DFT results

ZnTiIrGa (F-43m) / DFT-LDA / unit cell volume 222.1 Å³ / number of formula units Z 4 / volume per atom 13.88 Å³
ordered Mg₀.₂₅Zn₀.₇₅S (R3c) / r2SCAN meta-GGA / unit cell volume (hexagonal axes, 48 atoms) 841.0 Å³ / volume per atom 17.52 Å³
Sc₂TaNbGe₂ (scandium tantalum niobium germanide) (P-4m2) / r2SCAN meta-GGA / unit cell volume 113.9 Å³ / number of atoms in the cell 6
TiAsTe (Immm) / r2SCAN meta-GGA / unit cell volume (Z = 4) 243.5 Å³
Ge₃Sn (P3m1) / MACE-MPA-0 (machine-learned potential) / unit cell volume 209.8 Å³ / number of formula units Z 2 / volume per atom 26.22 Å³
Rb₂K₂I (rubidium potassium iodide) (P4/nmm) / r²SCAN+rVV10 / unit cell volume (Z = 2) 681.3 Å³
NdLuSc₂O₆ (neodymium lutetium scandium oxide) (Pmn2₁) / r2SCAN meta-GGA / unit cell volume 249.0 Å³ / number of atoms in the cell 20
Ba2ErPuO6 (C2/m) / r2SCAN meta-GGA / unit cell volume 321.2 Å³ / number of atoms in the cell 20 / volume per atom 16.06 Å³
ordered Hf₀.₅Ti₀.₅N (P-6m2) / DFT (PBE) / unit cell volume 42.85 Å³ / number of atoms in the cell 4
intermetallic PtAu₃ (I4/mmm) / r2SCAN meta-GGA / unit cell volume (Z = 2) 135.3 Å³
alpha-Bi₂Te₃ / r2SCAN meta-GGA / unit cell volume (hexagonal axes) 547.4 Å³ / number of formula units Z 3
intermetallic Zr₄Ta₃ (P6/mmm) / r2SCAN meta-GGA / unit cell volume (Z = 1) 146.9 Å³